* C₇H₅N₅ in P2₁/m: r2SCAN+rVV10 nearest neighbours (C–H) 1.08 Å, nearest neighbours (C–N) 1.16 Å, nearest neighbours (N–N) 1.35 Å, nearest neighbours (C–C) 1.39 Å
* ordered GeS₀.₅Se₁.₅ in Cm, (001) biaxial strain, ε = -2.4%: QSGW calculated band gap 2.92 eV
* Ca3Zn3Te2O12 in Ia-3d: DFT-r2SCAN field gradient Vzz (Ca) 1.43 ×10²¹ V/m², field gradient's asymmetry (Ca) 0.41, quadrupole coupling size (Ca) 1.41 MHz, highest NQR line (Ca) 0.297 MHz, field gradient Vzz (Zn) -1.88 ×10²¹ V/m², field gradient's asymmetry (Zn) 0.00
* Pd2Zn5 in C2/c: DFT-r2SCAN mean Bader basin volume (Pd) 17.3 Å³, mean Bader basin volume (Zn) 12.7 Å³
* epsilon-indium monoselenide: perturbation theory (r2SCAN) electronic permittivity, as AMSET was given it 7.2
* MoPd3 in Pmmn: DFT (LDA) density of states within about 0.2 eV of the Fermi level 0.727 states/eV per atom
* CmHBr2 in P63/mmc, at 600 K: r2SCAN+rVV10 lattice thermal conductivity 3.4 W/(m K), isotopically pure lattice thermal conductivity 3.4 W/(m K), lattice thermal conductivity in 100 nm grains 2.5 W/(m K), lattice thermal diffusivity 2.1 mm²/s, isochoric heat capacity 1.61 MJ/(m³ K), heat capacity weighted anharmonic linewidth percent of frequency 4.2
* Be₂SnSiAs₄ in I4̄, O at the As position (O_As): r2SCAN with HSE06 band edges unpaired electrons (charge +1) 0.00, unpaired electrons (charge 0) 1, unpaired electrons (charge -1) 0.00